DFT results

crystal; symmetry; case; functional; result
IrCu; Pmmn; -; PET-OMAD-S (machine-learned potential); softest optical mode frequency at q = 0 (negative if unstable) 102.4 cm⁻¹
Ga4P2AsSb; Cm; -; GFN1-xTB (tight binding); softest optical mode frequency at q = 0 (negative if unstable) 37.74 cm⁻¹
B₂AsSb; P-4m2; +3.6% biaxial strain in the (001) plane; GGA-PBEsol; softest optical mode frequency at q = 0 (negative if unstable) 154.3 cm⁻¹
hexagonal close-packed tungsten; -; -; PW91; softest optical mode frequency at q = 0 (negative if unstable) 27.28 cm⁻¹
sodium hexafluoroantimonate(V); Fm-3m; +3% uniaxial strain along [111]; GGA-PBEsol; softest optical mode frequency at q = 0 (negative if unstable) -33.70 cm⁻¹
lead metaantimonate; P-31m; -; GGA-PBEsol; "softest optical mode frequency at q = 0 (negative if unstable) 75.97 cm⁻¹; isotropic average of the lattice thermal conductivity tensor at 300 K 5.449 W/(m·K); in-plane (⊥ c) lattice thermal conductivity at 300 K 6.885 W/(m·K); c-axis phonon thermal conductivity κph at T = 300 K 2.576 W/(m·K); average κL at 300 K (isotopically pure) 5.473 W/(m·K)"
B2 ZrRu; -; +3% biaxial strain in the (001) plane; PET-MAD-S 1.6 (machine-learned potential); softest optical mode frequency at q = 0 (negative if unstable) 149.6 cm⁻¹
NbWRhAl; P4mm; -; GGA-PBEsol; softest optical mode frequency at q = 0 (negative if unstable) 95.64 cm⁻¹